DFT results

compound  space group  theory  remark  AFM–PM transition temperature TN [K]  magnetic transition temperature from mean-field theory (MFT) [K]  Curie-Weiss temperature θCW [K]  magnon energy bandwidth [meV]  spin-wave velocity along the fastest direction [km/s]  minimum spin-wave velocity [km/s]
silver vanadium sulfide (AgVS₂)  P6̄m2, #187  r²SCAN  With all its spins parallel, the crystal lies 26 meV per spin above this order in r2SCAN, which is far less than in the model. So its spins don't follow the model, and none of these values can be relied on  144  380  -1230  499  220  150